According to HSE06, the C(O) defect in a-Zr33.33O66.67 (site-to-site average) (remark: this method failed its lab check; a learned potential made the glass; often metastable) has a (0/1−) acceptor level above the valence band of 3.44 eV, a (0/1−) acceptor level below the conduction band of 1.77 eV, a (1+/1−) transition level above the valence band of 3.31 eV and a (1+/1−) transition level below the conduction band of 1.90 eV.

At the HSE06 level, the H(i) defect in beta-KBiS2 shows a (1+/1−) transition level above the valence band of 1.99 eV and a (1+/1−) transition level below the conduction band of 0.14 eV.

At the HSE06 level, the Te(Zn) defect in ZnTe (remark: further charges may be stable) shows a (2+/1+) double donor level above the valence band of 0.22 eV, a (2+/1+) double donor level below the conduction band of 2.10 eV, a (1+/0) donor level above the valence band of 0.55 eV, a (1+/0) donor level below the conduction band of 1.77 eV, a (0/2−) transition level above the valence band of 1.53 eV and a (0/2−) transition level below the conduction band of 0.79 eV.

According to r²SCAN with HSE06 band edges, the C(N) defect in Tb3ONSe2 (space group C2/m) (remark: 4f levels left out) has a (3+/2+) triple donor level above the valence band of 0.32 eV, a (3+/2+) triple donor level below the conduction band of 2.61 eV, a (2+/1+) double donor level above the valence band of 0.35 eV, a (2+/1+) double donor level below the conduction band of 2.58 eV, a (1+/0) donor level above the valence band of 0.83 eV and a (1+/0) donor level below the conduction band of 2.11 eV.

According to PBE0, C on O's site next to interstitial Cu in monoclinic HfO2 (space group P21/c) (remark: a level of C_O–Cu_i may be missing) has a (0/1−) acceptor level above the valence band of 3.27 eV.

According to HSE06, the C(O) defect in a-Y40O60 (site-to-site average) (remark: this method failed its lab check; a learned potential made the glass) has a (2+/1+) double donor level above the valence band of 2.94 eV, a (2+/1+) double donor level below the conduction band of 2.25 eV, a (1+/0) donor level above the valence band of 3.45 eV, a (1+/0) donor level below the conduction band of 1.75 eV, a (0/1−) acceptor level above the valence band of 3.50 eV and a (0/1−) acceptor level below the conduction band of 1.70 eV.

According to r²SCAN with HSE06 band edges, the Si(As) defect in Ta4Co5As5 (space group I-4) (on the 8g position, fractional coordinates 0.09, 0.21, 0.75) (remark: further charges may be stable) has a (0/1−) acceptor level above the valence band of 0.91 eV and a (0/1−) acceptor level below the conduction band of 0.97 eV.

According to HSE06, the V(Br) defect in Hg2As3Br (space group C2/c) has a (1+/0) donor level above the valence band of 1.45 eV and a (1+/0) donor level below the conduction band of 0.01 eV.

According to HSE06, the I(Se) defect in CsTeSe3 (space group P21/c) (4e site (0.35, 0.01, 0.71)) has a (1+/1−) transition level above the valence band of 0.49 eV and a (1+/1−) transition level below the conduction band of 0.81 eV.

According to DD-RSH-CAM, O vacancy in Li7NbO6 (space group R3) (remark: The perfect crystal gains by a distortion that a defect or a carrier set off in another calculation, so it is probably unstable at 0 K, and these numbers are for the undistorted form) has a (2+/1+) double donor level above the valence band of 4.63 eV, a (2+/1+) double donor level below the conduction band of 2.64 eV, a (1+/0) donor level above the valence band of 5.36 eV, a (1+/0) donor level below the conduction band of 1.91 eV, a (0/1−) acceptor level above the valence band of 5.70 eV and a (0/1−) acceptor level below the conduction band of 1.57 eV.

At the r²SCAN with HSE06 band edges level, interstitial Al in GaAl2N3 (space group Cm) (remark: further charges may be stable) shows a (1+/0) donor level above the valence band of 4.32 eV, a (1+/0) donor level below the conduction band of 0.37 eV, a (0/1−) acceptor level above the valence band of 4.41 eV and a (0/1−) acceptor level below the conduction band of 0.27 eV.

At the HSE06 level, the Al(Nb) defect in Ba2AlNbO6 (space group Fm-3m) shows a (1−/2−) double acceptor level above the valence band of 0.97 eV and a (1−/2−) double acceptor level below the conduction band of 3.51 eV.